Computed values

CuLi3O3 (P4_2/mnm)
functional: r²SCAN+rVV10
volume of the unit cell: 264.3 Å³
number of formula units Z: 4

Mg2TeS (I-42d)
functional: r²SCAN+rVV10
volume of the unit cell: 438.4 Å³
number of formula units Z: 4
volume per atom: 27.40 Å³

GeSi4C5 (I-4)
functional: r²SCAN
volume of the unit cell: 212.6 Å³
number of formula units Z: 2

PbMgF6 (Fm-3m)
functional: r²SCAN
volume of the unit cell (Z = 4): 527.1 Å³
volume per atom: 16.47 Å³

Al2Ga3InAs6 (Pm)
functional: PET-OMat-S (machine-learned potential)
volume of the unit cell: 295.6 Å³
number of atoms in the cell: 12

Ti2CN (R-3m)
functional: LDA
volume of the unit cell (hexagonal axes): 225.3 Å³
number of atoms in the cell: 24

Hf3Zr2SnSb3 (Cmcm)
functional: r²SCAN
volume of the unit cell: 782.3 Å³
number of formula units Z: 4
volume per atom: 21.73 Å³

BiSbTe2S (R3m)
functional: r²SCAN+rVV10
volume of the unit cell (hexagonal axes, 15 atoms): 464.1 Å³
volume per atom: 30.94 Å³

Cu
functional: r²SCAN
volume of the unit cell: 45.84 Å³
number of atoms in the cell: 4

HfCuAl (Immm)
functional: PET-OMAD-S (machine-learned potential)
volume of the unit cell (Z = 4): 192.3 Å³
volume per atom: 16.02 Å³

Ga2NAs (P-4m2)
functional: SevenNet-l3i5+D3(BJ) (machine-learned potential)
remark: doubtful: it relaxed to a cell whose proportions differ from the given one's by over 8%
volume of the unit cell (4 atoms): 64.53 Å³

Cr7C5 (C2/m)
functional: r²SCAN
volume of the unit cell (Z = 2): 220.6 Å³
volume per atom: 9.190 Å³